{"formula": "HfAu5Al4", "sg": "P4/mmm", "xc": "vdW-DF2", "DOS within ~0.2 eV of E_F [states/eV per atom]": 0.513}
{"formula": "HfSnGe2O8", "sg": "Cmmm", "xc": "DFT (LDA)", "ΔH_f [eV atom⁻¹]": -2.4}
{"formula": "Al4Ga2N3As3", "sg": "P3m1", "xc": "vdW-DF3-opt1", "DOS within ~0.4 eV of E_F [states/eV per atom]": 0.090}
{"formula": "PdNiLaAs2", "sg": "I-4m2", "xc": "rev-vdW-DF2", "frequency of the lowest Γ-point optical mode (negative values denote imaginary frequencies) [cm^-1]": -34.06}
{"formula": "Na2ZnGaF8", "sg": "Cmmm", "xc": "hybrid DFT (HSE06)", "highest Zn on-site moment magnitude within atom-centered spheres [μB]": 0.32, "highest F on-site moment magnitude within atom-centered spheres [μB]": 0.21}
{"formula": "VOCl3", "sg": "Pnma", "xc": "r2SCAN+rVV10", "electric field gradient V_zz at V [×10²¹ V/m²]": -4.83, "(V_xx − V_yy)/V_zz at the V site": 0.08, "magnitude of C_Q(V) [MHz]": 6.07, "highest ν_NQR(V) [MHz]": 1.30, "electric field gradient V_zz at O [×10²¹ V/m²]": -1.46, "(V_xx − V_yy)/V_zz at the O site": 0.07}
{"formula": "PtCa8N4", "sg": "F-43m", "xc": "DFT (r2SCAN)", "remark": "signs depend on the cell's orientation", "e14 [C/m²]": -0.34}
{"formula": "half-Heusler zirconium nickel stannide", "xc": "DFT (r2SCAN)", "piezoelectric stress coefficient e_33 maximized over crystal orientation [C/m²]": 0.10, "highest longitudinal piezoelectric charge constant d [pC/N]": 0.7, "highest piezoelectric d constant for shear deformation [pC/N]": 1.2, "magnitude of d_h [pC/N]": 0.0, "maximum g_33 over all directions [mV m/N]": 3.1, "highest electromechanical coupling constant K² (thickness mode) [%]": 0.0}
{"formula": "CuPdLa2Ge2", "sg": "P-6m2", "xc": "DFT (r2SCAN)", "atomic volume [Å³/atom]": 23}
{"formula": "GaNi6Mn", "sg": "P4/mmm", "xc": "PBEsol+DMFT", "largest persistent d-electron local moment in the paramagnet [μB]": 3.258, "maximum equal-time d-shell moment [μB]": 3.491}
{"formula": "NiCd6O8", "sg": "Fm-3m", "xc": "r2SCAN+U shifted to the HSE06 gap", "direct absorption coefficient at 589 nm [per μm]": 0.081, "η_max of an ideal 0.5 μm thick solar cell (direct transitions only) [%]": 10.1}
{"formula": "Zn4HgSeTe4", "sg": "Cm", "case": "(001)-plane biaxial strain: -0.75%", "xc": "DFT (PBEsol)", "frequency of the lowest Γ-point optical mode (negative values denote imaginary frequencies) [cm^-1]": 24.81}